Simulation summary

glassy As31Ge38Se31 was studied in r2SCAN+rVV10 (remark: a learned potential made the glass; its conductivities tend to be high), where its κ_min (Cahill-Pohl, 300 K) equals 0.40 W/m-K, its Cahill-Pohl minimum thermal conductivity at high temperature equals 0.41 W/m-K, its longitudinal sound speed c_L equals 3.04 km/s and its transverse elastic wave velocity equals 1.71 km/s.